First-principles data

Compound; Symmetry; Theory; CIELAB lightness L*; a*; Yellowness (b*); Chroma C*
BaIrAl2; R3m; r2SCAN meta-GGA; 78; 5; 7; 8